First-principles data

## K2Pt4SeS5 (Cm)
r2SCAN results
remark: doubtful: two programs disagree under PBEsol
directional harmonic mean hole mass ⟨1/m$_{h}$*⟩⁻¹: 1.633 m₀